First-principles data

trigonal Nb2NiSe4 (space group P-3m1, No. 164) / r2SCAN+rVV10 / exfoliation energy: 26.0 meV/Å² / exfoliation energy without the dispersion term: 5.61 meV/Å²
amorphous Si0.53Al0.47O1.177N0.392 / r2SCAN+rVV10 (remark: a learned potential made the glass; this method failed its lab check; its conductivities tend to be low) / Allen-Feldman thermal conductivity (600 K): 1.45 W/(m K)
tetragonal Mn2Ni9Bi (space group P4/mmm, No. 123) / r2SCAN meta-GGA / shear modulus: 79.0 GPa / Young's modulus: 206 GPa / Poisson ratio: 0.30 / density: 9.75 g/cm³ / hydrostatic bulk modulus: 171 GPa / universal anisotropy index: 0.54
Au3SnBi3 (space group R-3) / r2SCAN+rVV10 / colour CIELAB (L*): 86 / colour CIELAB (a*): -1 / colour CIELAB (b*): 3 / colour CIELAB (C*): 3